crystal, space group, method, result
AlCoRuW, "Pmmm, #47", r2SCAN, orbital moment of the most magnetic element 0.111 μB; Poisson's ratio (Hill average) 0.292; longitudinal speed of sound in a polycrystal 5.958 km/s; transverse speed of sound in a polycrystal 3.228 km/s; elastic Debye temperature 449.6 K
FePt2Rh, I-4m2, PBEsol, orbital moment of the most magnetic element 0.056 μB